Within hybrid DFT (HSE06), Sr2WO4(O2) (space group P21/c) is found to have a conventional cell volume of 589.0 Å³, a number of atoms in the cell of 36 and a volume per atom of 16.36 Å³.
GeSiCSn (space group #156) was studied in MACE-MPA-0 (machine-learned potential), where its volume of the unit cell (8 atoms) equals 146.5 Å³.
Ba9BiAs2O3 (space group #164) was studied in DFT (r2SCAN), where its unit cell volume equals 458.3 Å³ and its number of atoms in the cell equals 15.
Within DFT-PBEsol, CoLiO4 (space group Cmmm) is found to have a cell volume of 111.8 Å³ and a number of atoms in the cell of 12.
TiNb3V2Bi2 (space group #107) was studied in DFT (r2SCAN), where its unit cell volume equals 294.4 Å³ and its number of formula units Z equals 2.
Li4H3 (space group #164) was studied in r2SCAN+rVV10, where its volume of the conventional unit cell (Z = 1) equals 67.55 Å³.
Within SG4, Zr2Cu2GaAl (space group #187) is found to have a cell volume of 98.09 Å³ and a number of atoms in the cell of 6.
Within optB88-vdW, Au6Cu2Zn (space group Fmmm) is found to have a volume of the unit cell of 586.0 Å³, a number of atoms in the cell of 36 and a volume per atom of 16.28 Å³.
Si2P2O (space group #36) was studied in SevenNet-0+D3(BJ) (machine-learned potential), where its unit cell volume equals 350.5 Å³ and its number of atoms in the cell equals 20.
La2Rh2Au (space group #65) was studied in DFT (r2SCAN), where its unit cell volume equals 232.2 Å³ and its number of atoms in the cell equals 10.
Within EAM (force field), Ti2Co3Al (space group Cmmm) is found to have a unit cell volume (Z = 2) of 167.7 Å³.
In5P3As2 (space group Cm) was studied in PET-OMAD-S (machine-learned potential), where its unit cell volume equals 529.8 Å³, its number of formula units Z equals 2 and its volume per atom equals 26.49 Å³.